{"compound": "LiCo(CO₃)₂", "space_group": "#148", "method": "r2SCAN+U shifted to the HSE06 gap", "ordinary refractive index at 589 nm": 2.17, "RI at 589 nm (along c)": 1.77}
{"compound": "MnPa₆Cl₁₅", "space_group": "#42", "method": "r2SCAN+U+rVV10 shifted to the HSE06 gap", "real part of the refractive index for E ∥ a at 589 nm": 2.28, "refractive index n along [010] at λ = 589 nm": 2.20, "RI at 589 nm (along c)": 2.20}
{"compound": "CoMnO4", "space_group": "P-1", "method": "r2SCAN+U shifted to the HSE06 gap", "n at 589 nm along the indicatrix axis 51° from the crystallographic c axis": 3.41, "n at 589 nm along the indicatrix axis 43° from the crystallographic c axis": 4.10, "principal refractive index at 589 nm (34° from b)": 4.55}
{"compound": "K2Zn(SeO3)2", "space_group": "R-3m", "method": "r2SCAN shifted to the HSE06 gap", "ordinary refractive index at 589 nm": 1.87, "RI at 589 nm (along c)": 1.70}
{"compound": "Ba₂NbO₃N", "space_group": "#71", "method": "r2SCAN shifted to the HSE06 gap", "real part of the refractive index for E ∥ a at 589 nm": 2.19, "refractive index n along [010] at λ = 589 nm": 3.34, "RI at 589 nm (along c)": 2.34}
{"compound": "C₃H₁₁MnNO₈P₂", "space_group": "#2", "method": "r2SCAN+U+rVV10 shifted to the HSE06 gap", "n at 589 nm along the indicatrix axis 37° from the crystallographic c axis": 1.63, "principal refractive index at 589 nm (41° from b)": 1.64, "refractive index for 589 nm light polarised at an angle of 13° to the a-axis": 1.66}
{"compound": "C₈H₁₆N₂O₁₂Se₂V₂", "space_group": "#2", "method": "r2SCAN+rVV10 shifted to the HSE06 gap", "refractive index for 589 nm light polarised at an angle of 41° to the a-axis": 1.67, "principal refractive index at 589 nm (42° from b)": 1.72, "n at 589 nm along the indicatrix axis 42° from the crystallographic c axis": 1.83}
{"compound": "CsMg₂Zn₂P₃", "space_group": "#47", "method": "r2SCAN shifted to the HSE06 gap", "real part of the refractive index for E ∥ a at 589 nm": 3.12, "refractive index n along [010] at λ = 589 nm": 3.17, "RI at 589 nm (along c)": 3.04}
{"compound": "Li₂Tl(CO₃)(PO₄)", "space_group": "#11", "method": "r2SCAN shifted to the HSE06 gap", "refractive index n along [010] at λ = 589 nm": 1.69, "refractive index at 589 nm nearly normal to the bc plane": 1.73, "n at 589 nm along the indicatrix axis 5° from the crystallographic c axis": 1.80}
{"compound": "YInSe₃", "space_group": "#156", "method": "r2SCAN+rVV10 shifted to the HSE06 gap", "ordinary refractive index at 589 nm": 2.82, "RI at 589 nm (along c)": 2.97}
{"compound": "MgIn2HfO6", "space_group": "R3", "method": "r2SCAN shifted to the HSE06 gap", "ordinary refractive index at 589 nm": 2.01, "RI at 589 nm (along c)": 1.96}
{"compound": "Sr₂AcPaAs₄", "space_group": "#10", "method": "r2SCAN+rVV10 shifted to the HSE06 gap", "n at 589 nm along the indicatrix axis 34° from the crystallographic c axis": 3.31, "refractive index for 589 nm light polarised at an angle of 15° to the a-axis": 3.35, "refractive index n along [010] at λ = 589 nm": 3.60}